hybrid DFT (HSE06) run on CsTlFe2I8 in P-3 finished: calculated Eg (direct) = 2.04 eV, calculated band gap including spin-orbit coupling = 1.85 eV
hybrid DFT (HSE06) run on Ni5(PO4)4 in P-1 finished: calculated Eg (direct) = 1.28 eV
hybrid DFT (HSE06) run on Na2CeCdO4 in P2/m finished: calculated Eg (direct) = 3.88 eV, calculated band gap including spin-orbit coupling = 3.81 eV
DFT (r2SCAN) run on RbLi2PbF5 in P4/mmm finished: calculated Eg (direct) = 5.03 eV, calculated band gap including spin-orbit coupling = 4.71 eV
DFT (r2SCAN) run on Ca2MgWN4 in Pmn2_1 finished: calculated Eg (direct) = 3.10 eV, calculated band gap including spin-orbit coupling = 2.98 eV
hybrid DFT (HSE06) run on Cs2PdAs2 in Cmcm finished: calculated Eg (direct) = 1.78 eV, calculated band gap including spin-orbit coupling = 1.40 eV
hybrid DFT (HSE06) run on KTaTeO6 in Imma finished: calculated Eg (direct) = 4.71 eV, D_calc = 5.47 g/cm³, decomposition energy ΔEd (compound minus competing phases) = -75 meV atom⁻¹
hybrid DFT (HSE06) run on FrHS2O6F2 in C2/c finished: calculated Eg (direct) = 7.57 eV, calculated band gap including spin-orbit coupling = 7.53 eV, calculated minimum direct band gap with spin-orbit coupling = 7.53 eV
hybrid DFT (HSE06) run on Na2HgSiTe4 in I-42m finished: calculated Eg (direct) = 0.87 eV, calculated band gap including spin-orbit coupling = 0.73 eV
hybrid DFT (HSE06) run on Li2Cd2W2O9 in P-3c1 finished: calculated Eg (direct) = 3.99 eV, calculated band gap including spin-orbit coupling = 3.93 eV, D_calc = 6.53 g/cm³, decomposition energy ΔEd (compound minus competing phases) = 52 meV atom⁻¹
hybrid DFT (HSE06) run on Sr2AcReO6 in P-1 finished: calculated Eg (direct) = 1.33 eV
hybrid DFT (HSE06) run on Ba2GeTe3 in C2/c finished: calculated Eg (direct) = 2.39 eV, calculated band gap including spin-orbit coupling = 2.16 eV, calculated minimum direct band gap with spin-orbit coupling = 2.20 eV